crystal; symmetry; case; theory; result
Sc6Ta3C8Br; P-31m; -; r²SCAN; enthalpy of formation -0.76 eV/atom
PtRhScY; #99; neutral Pt antisite on the Rh site (Pt_Rh), periodic cell with 32 atoms; r²SCAN; "mean outward relaxation of the nearest neighbours around the defect 0.015 Å; maximum displacement of a host atom from its unrelaxed position 0.037 Å"